DFT-r2SCAN gives ZrNi2Al5 (I4/mmm) a phonon entropy Sph(50 K) of 7.2 J/(mol K), a phonon entropy Sph(100 K) of 41.6 J/(mol K), a phonon entropy Sph(200 K) of 125.6 J/(mol K), a phonon entropy Sph(298 K) of 192.0 J/(mol K), a phonon entropy Sph(600 K) of 322.4 J/(mol K) and a phonon entropy Sph(1000 K) of 422.4 J/(mol K).
PBEsol+DMFT predicts that Al4 Ni1 Pt1 Rh2 (R-3m, No. 166) (+3% shear strain between [1-100] and [0001]) has a Sommerfeld coefficient γ of 10.640 mJ/(mol K²).